## MgTi2O4 in P1
r2SCAN+U shifted to the HSE06 gap results
principal refractive index at 589 nm approximately along b*: 2.23
refractive index at 589 nm for light polarized at 38° to a: 2.48
RI at 589 nm (8° from the c axis): 2.58

## InBa2AsTe2 in Pnma, no. 62
HSE results
theoretical energy band gap: 1.2 eV

## sodium orthoniobate in P2/c, no. 13
r2SCAN shifted to the HSE06 gap results
direct absorption edge (α = 1 μm⁻¹): 5.62 eV
theoretical offset of the absorption onset above the band gap: 0.07 eV
direct absorption edge (α = 10 μm⁻¹): 5.80 eV
direct absorption coefficient at 589 nm: 0.00 per μm
ideal solar cell efficiency η (thickness L = 0.5 μm, direct absorption): 0.0 %

## Pt-Pd-Au compound PtPd2Au in P4/mmm, no. 123
PET-OMat-S (machine-learned potential) results
Hill-averaged shear modulus GH: 38.82 GPa
polycrystalline Young's modulus (Hill): 108.3 GPa
elastic tensor component C11: 243.8 GPa
elastic tensor component C12: 118.5 GPa
elastic tensor component C13: 158.1 GPa
elastic tensor component C33: 197.3 GPa

## magnesium palladium platinum oxide MgPdPt2O6 in Cmmm, no. 65, temp. 600 K
r²SCAN results
median phonon MFP for thermal transport: 46 nm
median vg of heat-carrying phonons: 3.2 km/s
median phonon lifetime (heat-carrying modes): 12 ps

## Li-Mg-Ga compound LiMg2Ga in Fm-3m, no. 225
r2SCAN+SOC results
remark: The undoped crystal's own electrons and holes change the coefficient by 10 μV/K or more up to 10²¹ per cm³ at 300 K, up to 10²¹ at 600 K and up to 10²¹ at 900 K, and the second set's often at heavier doping and lower temperature too. Those values, of which some even have their sign reversed, hang on the overlap, and on giving electrons and holes the same relaxation time. r2SCAN can close a real gap. HSE06 gives these bands no gap
intrinsic conductivity normalised by the relaxation time τ at room temperature: 290 ×10¹⁸ per Ω m s
intrinsic conductivity normalised by the relaxation time τ at 600 K: 290 ×10¹⁸ per Ω m s
intrinsic conductivity normalised by the relaxation time τ at 900 K: 300 ×10¹⁸ per Ω m s

## Cd31TeSe24S8 in Cm, no. 8
HSEsol results
cell volume per atom: 27 Å^3/atom

## amorphous Ge22Sb5Te49Se24
r2SCAN+rVV10 results
remark: a learned potential made the glass; its conductivities tend to be high
Cahill–Pohl κ_min at room temperature: 0.24 W/mK
high-temperature amorphous limit of thermal conductivity (Cahill–Pohl): 0.24 W/mK
longitudinal sound speed cL: 2.15 km/s
vT: 1.16 km/s